monoclinic platinum tetrafluoride [P2/c, #13] / r2SCAN+rVV10 / average electron effective mass: 7.30 m₀